Calculated properties

With DFT (r2SCAN), we obtain for Lu2Rh2O7 (space group Fd-3m) a unscreened plasma energy of free electrons of 1.55 eV, a lowest plasmon of 12.37 eV, a sunlight absorbed by an opaque piece of 77 %, a daylight through a 10 nm film of 84 % and a mean interband ε2 from 800 to 2500 nm of 4.9.

Calculations on In8As (space group I4/mmm, no. 139) with DFT (r2SCAN) yield a unscreened plasma energy of free electrons of 6.62 eV, a least unscreened plasma energy over polarisations of 6.33 eV, a lowest plasmon of 11.12 eV, a plasmonic quality −ε1/ε2 at 633 nm of 1.4, a sunlight absorbed by an opaque piece of 16 % and a daylight through a 10 nm film of 13 %.

With DFT (r2SCAN), we obtain for NiAuZn2 (space group I4/mmm, no. 139) a unscreened plasma energy of free electrons of 7.33 eV, a least unscreened plasma energy over polarisations of 6.31 eV, a lowest plasmon of 12.32 eV, a plasmonic quality −ε1/ε2 at 633 nm of 0.40, a sunlight absorbed by an opaque piece of 34 % and a daylight through a 10 nm film of 34 %.

With DFT (r2SCAN), we obtain for Sc4Ni13C4 (space group Cmmm, no. 65) a unscreened plasma energy of free electrons of 2.22 eV, a least unscreened plasma energy over polarisations of 1.95 eV, a lowest plasmon of 13.12 eV, a plasmonic quality −ε1/ε2 at 633 nm of 0.10, a sunlight absorbed by an opaque piece of 43 % and a daylight through a 10 nm film of 26 %.

With DFT (r2SCAN), we obtain for Tb3Se4 (space group I-43d) a unscreened plasma energy of free electrons of 2.55 eV, a lowest plasmon of 17.93 eV, a sunlight absorbed by an opaque piece of 70 %, a daylight through a 10 nm film of 73 % and a mean interband ε2 from 800 to 2500 nm of 5.8.

Calculations on YPd2Zn10 (space group Fmmm, no. 69) with DFT (r2SCAN) yield a unscreened plasma energy of free electrons of 5.51 eV, a least unscreened plasma energy over polarisations of 5.33 eV, a lowest plasmon of 12.20 eV, a plasmonic quality −ε1/ε2 at 633 nm of 1.0, a sunlight absorbed by an opaque piece of 27 % and a daylight through a 10 nm film of 32 %.

With r2SCAN+rVV10, we obtain for La2Te (space group Cmcm, no. 63) a unscreened plasma energy of free electrons of 3.25 eV, a least unscreened plasma energy over polarisations of 1.77 eV, a lowest plasmon of 2.67 eV, a width of clear window above plasmon of 0.00 eV, a plasmonic quality −ε1/ε2 at 633 nm of 0.41 and a sunlight absorbed by an opaque piece of 44 %.

Calculations on Sc5PdGa2 (space group I4/mcm, no. 140) with DFT (r2SCAN) yield a unscreened plasma energy of free electrons of 1.77 eV, a least unscreened plasma energy over polarisations of 1.54 eV, a lowest plasmon of 13.67 eV, a plasmonic quality −ε1/ε2 at 633 nm of 0.40, a sunlight absorbed by an opaque piece of 43 % and a daylight through a 10 nm film of 39 %.